Simulation summary

crystal, space group, system, method, result
orthorhombic perovskite YGaO3, -, electron carriers, HSE06 + SOC, Seebeck coefficient S at T = 600 K and doping concentration 1e+18 cm⁻³ -480 μV/K; Seebeck coefficient S at T = 600 K and doping concentration 1e+19 cm⁻³ -285 μV/K; Seebeck coefficient S at T = 600 K and doping concentration 1e+20 cm⁻³ -115 μV/K
BaB4N5H, Pnma, -, DFT (PBEsol), theoretical Eg 2.65 eV
"Fm-3m Ag (111) on top of F-43m BN (111)A, coincidence cell 4", -, -, r2SCAN+rVV10, shortest distance across the interface 2.14 Å
wurtzite ZnO, P63mc, -0.8% biaxial strain in the (11-20) plane, DFT (PBEsol), frequency of the lowest Γ-point optical mode (negative values denote imaginary frequencies) 85.70 cm^-1